Simulation summary

platinum silicide (PtSi) (P2_13) by PET-OMAD-S (machine-learned potential) → unit cell volume 117.0 Å³, number of formula units Z 4, volume per atom 14.63 Å³
TiTaZn4 (P4/mmm) by MACE-MPA-0 (machine-learned potential) → unit cell volume (Z = 1) 89.88 Å³
Al5InAs6 (P-31m) by DFT-LDA → volume of the unit cell (12 atoms) 223.2 Å³, volume per atom 18.60 Å³
CaLaSi2 (Amm2) by r²SCAN → unit cell volume (8 atoms) 197.8 Å³
Sc2GaAlO6 (R3) by MACE-MPA-0 (machine-learned potential) → volume of the unit cell (hexagonal axes) 319.1 Å³, number of formula units Z 3
FeCo3S8 (R-3) by PET-OMat-S (machine-learned potential) → unit-cell volume (hexagonal axes, Z = 3) 494.2 Å³
Ga3O4Cl (P4/mmm) by MACE-MPA-0 (machine-learned potential) → conventional cell volume 97.52 Å³, number of formula units Z 1
Sn3CdS4 (Pm-3m) by r²SCAN → unit cell volume (Z = 1) 186.4 Å³
brucite magnesium hydroxide (P-3m1) by HSE → unit cell volume 41.40 Å³, number of atoms in the cell 5
germanium disulfide (GeS2) (C2/c) by r2SCAN+rVV10 → cell volume V (Z = 8) 572.9 Å³
umangite (Cu3Se2) by r2SCAN+rVV10 → cell volume (Z = 2) 170.6 Å³
hexagonal ScRuSi by GGA-PBEsol → volume of the unit cell (Z = 3) 135.5 Å³
CaNi4Si4 (I4/m) by r²SCAN → volume of the conventional unit cell 260.8 Å³, number of atoms in the cell 18
BaSr2CaSb2O (I4mm) by GGA-PBEsol → unit cell volume 422.6 Å³, number of formula units Z 2
ordered Sc0.5In0.5N (Cmmm) by DFT-LDA → conventional cell volume (24 atoms) 276.6 Å³
Sr3CaAu4P4 (C2/m) by GGA-PBEsol → volume of the unit cell 525.8 Å³, number of formula units Z 2
Ra2TeF2 (I4/mmm) by PET-MAD-S 1.6 (machine-learned potential) → volume of the conventional unit cell 310.6 Å³, number of formula units Z 2, volume per atom 31.06 Å³
Na2TeCl4I2 (I4/m) by r2SCAN-L → unit cell volume 580.7 Å³, number of formula units Z 2, volume per atom 32.26 Å³
Sc3AlO6 (Cm) by MACE-MPA-0 (machine-learned potential) → cell volume V 230.5 Å³, number of atoms in the cell 20, volume per atom 11.53 Å³
ordered GaP0.5As0.5 (Cm) by GGA-PBEsol → cell volume 170.7 Å³, number of atoms in the cell 8
RbScTe2 (R-3m) by DFT-LDA → unit cell volume (hexagonal axes) 377.2 Å³, number of formula units Z 3
Na2Cu2MnTe4 (C2/m) by r²SCAN → unit cell volume 448.2 Å³, number of atoms in the cell 18
TiCoGe (P63mc) by GGA-PBEsol → unit cell volume (6 atoms) 81.27 Å³
FeCoP (P-62m) by PET-OMat-S (machine-learned potential) → unit cell volume (9 atoms) 98.33 Å³